Formula, Symmetry, Method, Remark, Result
MoPt12In3, P4/mmm, r2SCAN, -, total magnetization 0.71 μB per formula unit
Eu3MnAg5, R-3, PBE+U, -, magnetic moment 0.00 μB/formula unit
Ba3Lu2Mg2Zn3O11, F-43m, r2SCAN, -, net moment per formula unit 0.00 μB
Si3As4O12, I-43d, r2SCAN, -, total magnetization 0.00 μB per formula unit
zinc hydroxide, Aea2, r²SCAN+rVV10, -, total spin moment 0.00 μB/formula unit
CrAg3S4, P-43m, TASK, another spin order may be lower, magnetic moment 1.08 μB/formula unit
NiSc2TiO6, R3, r²SCAN+U, the magnetic order is undecided, net magnetic moment 2.0 μB per formula unit
NaTlCr2Cl6, R3, r²SCAN+rVV10, -, net moment per formula unit 8.0 μB